DFT results

[HSE] LiTlSn2Br6 (R3): calculated smallest direct gap = 2.37 eV, calculated band gap with SOC = 2.20 eV, calculated min. direct gap (incl. SOC) = 2.23 eV
[r²SCAN+U] Ni₂Rh₂O₅ (C2/c): total magnetic moment per atom = 0.00 μB/atom